Calculated properties

B3 La1 Mn4 O10 (Cm, monoclinic) | r2SCAN+U | highest spin moment in any atom-centred sphere 4.24 μB | mean spin-splitting energy over the uppermost 1 eV of the occupied bands 0.019 eV | avg. spin splitting (CBM to CBM + 1 eV) 0.025 eV | energy by which the best altermagnetic configuration is favored over the best non-altermagnetic one 1.8 meV per magnetic atom
FeSn4 (P4/mmm) | r2SCAN | highest spin moment in any atom-centred sphere 2.73 μB
Y2FeRhAl4 (Amm2) | r2SCAN | highest spin moment in any atom-centred sphere 2.28 μB
Ba2CuF6 (C2/m) | r2SCAN+U | highest spin moment in any atom-centred sphere 0.80 μB